Calculated properties

According to r2SCAN+rVV10, Ag4ZnS3 [P21] has a volume of the unit cell of 1493 Å³, a number of formula units Z of 10 and a volume per atom of 18.66 Å³. According to PBEsol, NbVRuC [#187] has a unit-cell volume of 98.61 Å³ and a number of formula units Z of 2. At the r2SCAN level, HgSe2 [#225] shows a unit cell volume (12 atoms) of 306.9 Å³. According to PBEsol, La4Cu6MnS10 [P-1] has a unit cell volume (Z = 1) of 388.9 Å³.